Computed values

Task: estimate the optB88-vdW result for GaPd5Zr in P4/mmm.
Answer: unit cell volume 115.1 Å³, number of atoms in the cell 7 and volume per atom 16.44 Å³

Q: What does MACE-MPA-0 (machine-learned potential) give for Cu3Ni4 in I4/mmm?
A: The volume of the conventional unit cell is 159.3 Å³, the number of formula units Z is 2 and the volume per atom is 11.38 Å³.

Q: What does PET-OMat-S (machine-learned potential) give for Ge3Se4Sn in Cm?
A: The cell volume V is 401.8 Å³ and the number of formula units Z is 2.

Q: What does r2SCAN meta-GGA give for Au8GaGe2 in P2/m?
A: The unit cell volume (Z = 1) is 202.7 Å³.

Task: estimate the DFT (PBEsol) result for MgO4Zn3 in I-42m.
Answer: unit cell volume (16 atoms) 189.5 Å³

Q: What does PET-OMAD-S (machine-learned potential) give for IPZn2 in P-6m2?
A: The volume of the conventional unit cell (Z = 1) is 82.00 Å³.

Task: estimate the r2SCAN+rVV10 result for C20H11N3 in P-1.
Answer: unit cell volume (68 atoms) 660.3 Å³

Task: estimate the r2SCAN meta-GGA result for LaO5ScSr2 in P4/mmm.
Answer: unit cell volume (Z = 2) 281.7 Å³ and volume per atom 15.65 Å³

Q: What does DFT (PBEsol) give for Cu2GeP4Sn in I-4?
A: The cell volume V is 312.5 Å³ and the number of formula units Z is 2.

Q: What does r2SCAN meta-GGA give for Hf2P in P-62m?
A: The unit cell volume (9 atoms) is 159.3 Å³.

Task: estimate the r2SCAN meta-GGA result for BiInK2 in C2/c.
Answer: conventional cell volume (32 atoms) 1284 Å³

Task: estimate the r2SCAN+D3(BJ) result for IrTeBr in C2/m (remark: doubtful).
Answer: volume of the unit cell (12 atoms) 303.8 Å³